First-principles data

When Hf1 O5 Te1 (space group No. 15) is calculated with DFT-r2SCAN, the energy above hull is 0.0 meV/atom, the cohesive energy is 5.45 eV/atom, the density is 7.34 g/cm³ and the formation energy with spin-orbit coupling is -2.173 eV/atom.

We ran r2SCAN+rVV10 on CsTlSnCl6 (space group P312) and found that its energy above hull is 117 meV/atom, its cohesive energy is 3.09 eV/atom, its density is 3.38 g/cm³ and its formation energy with spin-orbit coupling is -1.456 eV/atom.